[HSE06] BiAuK (space group P6_3/mmc): cell volume (6 atoms) = 207.5 Å³, volume per atom = 34.58 Å³
[rVV10] Hf3SSe4Te (space group P3m1): cell volume = 235.1 Å³, number of formula units Z = 1
[MACE-MPA-0+D3(BJ) (machine-learned potential)] Cs2O8IBr (space group I-4m2): cell volume (24 atoms) = 533.9 Å³, volume per atom = 22.25 Å³
[r²SCAN+D3(BJ)] ZrNb2SeTe5 (space group P3m1): cell volume = 242.8 Å³, number of atoms in the cell = 9, volume per atom = 26.98 Å³
[SevenNet-l3i5 (machine-learned potential)] PbAgLiN2 (space group P-4m2): cell volume (5 atoms) = 78.90 Å³
[GAM] MoLaN3 (space group P2_1/m): cell volume (10 atoms) = 172.8 Å³
[r2SCAN] TiW4Ta (space group Cmm2): cell volume = 195.8 Å³, number of atoms in the cell = 12
[PBEsol] ZnSrO2 (space group R-3m): cell volume (hexagonal axes, 12 atoms) = 153.8 Å³